Calculated properties

KV2(PO4)3 (space group Cc) / r2SCAN+U / formation energy relative to the convex hull 0.0 meV/atom / density 3.08 g/cm^3
V5Se4 (space group C2/m), (001) slab, terminated by Se over V / DFT-r2SCAN / local magnetic moment of the topmost V atoms 2.32 μB